Ag1 Au1 Mo16 in C2/m / DFT-PBEsol / unit cell volume 560.4 Å³ / number of atoms in the cell 36 / volume per atom 15.57 Å³